Fe2CoPd3 in P4/mmm | vdW-DF-cx | net moment per formula unit: 8.86 μB
Cl$_{5}$NbRb$_{2}$S in P4mm | r2SCANh | total magnetization per formula unit: 0.00 μB
BaCa2Zn in P4/mmm | r²SCAN | total spin moment: 0.00 μB/formula unit
FeNbO$_{6}$Sr$_{2}$ in P4/mmm | r2SCAN+rVV10 (remark: other calculations of this phase find no net moment) | net magnetic moment: 4.75 μB per formula unit
Cs$_{2}$F$_{6}$PbZn in Fm$\bar{3}$m | HSE06 | net magnetic moment: 0.00 μB per formula unit
In$_{10}$Rb$_{4}$Sc$_{19}$ in P$\bar{3}$m1 | r2SCAN+rVV10 (remark: the magnetic order is undecided) | total spin moment: 8.18 μB/formula unit
CsSc6In7Te14 in R-3 | r2SCAN+rVV10 | total magnetic moment: 0.00 μB per formula unit
Sr5Pu3O12 in Amm2 | r2SCAN+U | total spin moment: 10.0 μB per formula unit